MgIn$_{3}$Bi (No. 2) | r2SCAN+rVV10 | mean atoms-in-molecules (AIM) basin volume for Mg: 8.5 Å^3 | mean atoms-in-molecules (AIM) basin volume for In: 28.9 Å^3 | mean atoms-in-molecules (AIM) basin volume for Bi: 35.9 Å^3
Sc$_{12}$C$_{5}$O (No. 12) | DFT (r2SCAN) | mean atoms-in-molecules (AIM) basin volume for Sc: 16.7 Å^3 | mean atoms-in-molecules (AIM) basin volume for C: 19.0 Å^3 | mean atoms-in-molecules (AIM) basin volume for O: 13.4 Å^3
RbCr$_{3}$Te$_{5}$ (No. 12) | r2SCAN+rVV10 | mean atoms-in-molecules (AIM) basin volume for Rb: 30.1 Å^3 | mean atoms-in-molecules (AIM) basin volume for Cr: 12.3 Å^3 | mean atoms-in-molecules (AIM) basin volume for Te: 37.1 Å^3
ordered HfGa$_{0.5}$Al$_{2.5}$ (No. 55) | DFT (r2SCAN) | mean atoms-in-molecules (AIM) basin volume for Hf: 16.6 Å^3 | mean atoms-in-molecules (AIM) basin volume for Ga: 19.8 Å^3 | mean atoms-in-molecules (AIM) basin volume for Al: 16.1 Å^3
YCl2F (Immm) | r2SCAN+rVV10 | mean atoms-in-molecules (AIM) basin volume for Y: 13.5 Å^3 | mean atoms-in-molecules (AIM) basin volume for Cl: 33.2 Å^3 | mean atoms-in-molecules (AIM) basin volume for F: 17.6 Å^3
Mg3NiPt2In3 (P-62m) | DFT (r2SCAN) | mean atoms-in-molecules (AIM) basin volume for Mg: 6.0 Å^3 | mean atoms-in-molecules (AIM) basin volume for Ni: 18.0 Å^3 | mean atoms-in-molecules (AIM) basin volume for Pt: 30.3 Å^3 | mean atoms-in-molecules (AIM) basin volume for In: 21.7 Å^3
K2Cd3Te4 (Pnma) | r2SCAN+rVV10 | mean atoms-in-molecules (AIM) basin volume for K: 23.4 Å^3 | mean atoms-in-molecules (AIM) basin volume for Cd: 23.6 Å^3 | mean atoms-in-molecules (AIM) basin volume for Te: 48.5 Å^3
ordered HfAsTe$_{0.5}$S$_{0.5}$ (No. 44) | DFT (r2SCAN) | mean atoms-in-molecules (AIM) basin volume for Hf: 13.5 Å^3 | mean atoms-in-molecules (AIM) basin volume for As: 23.3 Å^3 | mean atoms-in-molecules (AIM) basin volume for Te: 27.7 Å^3 | mean atoms-in-molecules (AIM) basin volume for S: 23.7 Å^3
ThNbN$_{3}$ (No. 63) | DFT (r2SCAN) | mean atoms-in-molecules (AIM) basin volume for Th: 18.0 Å^3 | mean atoms-in-molecules (AIM) basin volume for Nb: 12.1 Å^3 | mean atoms-in-molecules (AIM) basin volume for N: 14.9 Å^3
BaLaZn$_{4}$ (No. 44) | DFT (r2SCAN) | mean atoms-in-molecules (AIM) basin volume for Ba: 27.2 Å^3 | mean atoms-in-molecules (AIM) basin volume for La: 25.6 Å^3 | mean atoms-in-molecules (AIM) basin volume for Zn: 23.2 Å^3
IrGa$_{3}$ (No. 44) | DFT (r2SCAN) | mean atoms-in-molecules (AIM) basin volume for Ir: 20.7 Å^3 | mean atoms-in-molecules (AIM) basin volume for Ga: 14.5 Å^3
LiBaP (No. 187) | r2SCAN+rVV10 | mean atoms-in-molecules (AIM) basin volume for Li: 3.9 Å^3 | mean atoms-in-molecules (AIM) basin volume for Ba: 29.6 Å^3 | mean atoms-in-molecules (AIM) basin volume for P: 41.8 Å^3
HfNbO₄ (P2₁/c) | DFT (r2SCAN) | mean atoms-in-molecules (AIM) basin volume for Hf: 10.0 Å^3 | mean atoms-in-molecules (AIM) basin volume for Nb: 10.6 Å^3 | mean atoms-in-molecules (AIM) basin volume for O: 13.3 Å^3
Sc2MnB6 (Pbam) | DFT (r2SCAN) | mean atoms-in-molecules (AIM) basin volume for Sc: 9.1 Å^3 | mean atoms-in-molecules (AIM) basin volume for Mn: 9.7 Å^3 | mean atoms-in-molecules (AIM) basin volume for B: 9.1 Å^3
RbZnAlAs2 (Cmme) | r2SCAN+rVV10 | mean atoms-in-molecules (AIM) basin volume for Rb: 29.1 Å^3 | mean atoms-in-molecules (AIM) basin volume for Zn: 18.9 Å^3 | mean atoms-in-molecules (AIM) basin volume for Al: 7.5 Å^3 | mean atoms-in-molecules (AIM) basin volume for As: 38.7 Å^3
Nb$_{5}$Cr$_{4}$Al (No. 123) | DFT (r2SCAN) | mean atoms-in-molecules (AIM) basin volume for Nb: 16.3 Å^3 | mean atoms-in-molecules (AIM) basin volume for Cr: 14.0 Å^3 | mean atoms-in-molecules (AIM) basin volume for Al: 15.2 Å^3
NaPb$_{2}$ICl$_{4}$ (No. 12) | r2SCAN+rVV10 | mean atoms-in-molecules (AIM) basin volume for Na: 9.9 Å^3 | mean atoms-in-molecules (AIM) basin volume for Pb: 23.5 Å^3 | mean atoms-in-molecules (AIM) basin volume for I: 41.8 Å^3 | mean atoms-in-molecules (AIM) basin volume for Cl: 30.5 Å^3
Mg4SnSe6 (Cc) | r2SCAN+rVV10 | mean atoms-in-molecules (AIM) basin volume for Mg: 7.1 Å^3 | mean atoms-in-molecules (AIM) basin volume for Sn: 20.0 Å^3 | mean atoms-in-molecules (AIM) basin volume for Se: 40.7 Å^3
Ca$_{2}$NiPtP$_{2}$ (No. 26) | DFT (r2SCAN) | mean atoms-in-molecules (AIM) basin volume for Ca: 13.2 Å^3 | mean atoms-in-molecules (AIM) basin volume for Ni: 16.6 Å^3 | mean atoms-in-molecules (AIM) basin volume for Pt: 25.0 Å^3 | mean atoms-in-molecules (AIM) basin volume for P: 22.0 Å^3
RbSnS$_{3}$ (No. 2) | r2SCAN+rVV10 | mean atoms-in-molecules (AIM) basin volume for Rb: 28.6 Å^3 | mean atoms-in-molecules (AIM) basin volume for Sn: 16.6 Å^3 | mean atoms-in-molecules (AIM) basin volume for S: 31.6 Å^3
Sr$_{2}$Cu$_{3}$Si$_{2}$ (No. 12) | DFT (r2SCAN) | mean atoms-in-molecules (AIM) basin volume for Sr: 19.9 Å^3 | mean atoms-in-molecules (AIM) basin volume for Cu: 18.1 Å^3 | mean atoms-in-molecules (AIM) basin volume for Si: 21.3 Å^3
ZrPd$_{15}$Bi$_{4}$ (No. 123) | DFT (r2SCAN) | mean atoms-in-molecules (AIM) basin volume for Zr: 12.5 Å^3 | mean atoms-in-molecules (AIM) basin volume for Pd: 16.8 Å^3 | mean atoms-in-molecules (AIM) basin volume for Bi: 19.0 Å^3
orthorhombic perovskite YGaO$_{3}$ | DFT (r2SCAN) | mean atoms-in-molecules (AIM) basin volume for Y: 11.9 Å^3 | mean atoms-in-molecules (AIM) basin volume for Ga: 6.8 Å^3 | mean atoms-in-molecules (AIM) basin volume for O: 12.1 Å^3
ScAsS (No. 62) | DFT (r2SCAN) | mean atoms-in-molecules (AIM) basin volume for Sc: 10.6 Å^3 | mean atoms-in-molecules (AIM) basin volume for As: 23.1 Å^3 | mean atoms-in-molecules (AIM) basin volume for S: 25.5 Å^3